Simulation summary

formula & symmetry & functional & remark & enthalpy of mixing ΔH$_{mix}$ from the Cmme end members LiAgS and LiAuS [meV per atom] \\
\hline
Li$_4$AgAu$_3$S$_4$ & C2/m & rev-vdW-DF2 & doubtful: it includes the strain energy of another functional's geometry & -3.126 \\